compound; space group; system; theory; result
intermetallic Co5Ni2In11; C2, No. 5; double counting: fixed, bands: pbesol, kelvin: 600; PBEsol+DMFT at 600 K with a fixed double counting, paramagnetic; "DMFT spectral gap in the paramagnetic state 0.0 eV; DMFT mass renormalization 2.16; γ_DMFT per f.u. 128.3 mJ/(mol K²); DMFT long-time local moment along one axis in the paramagnetic state, maximum over sites 0.93 Bohr magnetons; largest equal-time local moment along one axis in DMFT 1.60 Bohr magnetons"
6H-ZnSe (11-20); -; ZnSe-terminated, with ZnSe beneath; DFT-r2SCAN; "outward displacement of the outermost Zn atoms relative to the slab centre -0.49 Å; outward displacement of the outermost Se atoms relative to the slab centre 0.15 Å"
ordered Mg0.5Zn0.5S; Pmc21, No. 26; at T = 600 K; DFT-r2SCAN; "κ_ph 6.3 W/m-K; isotope-pure lattice thermal conductivity (LTC) 6.4 W/m-K; lattice thermal conductivity at a crystallite size of 100 nm 3.8 W/m-K; phononic thermal diffusivity 3.3 mm²/s; ρc_v 1.90 MJ/(m³ K); heat-capacity-weighted anharmonic phonon linewidth as a percentage of frequency 2.5"
B2SO6; Ibam, No. 72; -; DFT-r2SCAN; "vibrational contribution to the free energy at 50 K 119 meV per atom; vibrational contribution to the free energy at 100 K 118 meV per atom; vibrational contribution to the free energy at 200 K 114 meV per atom; vibrational contribution to the free energy at 298 K 105 meV per atom; vibrational contribution to the free energy at 600 K 51 meV per atom; vibrational contribution to the free energy at 1000 K -67 meV per atom"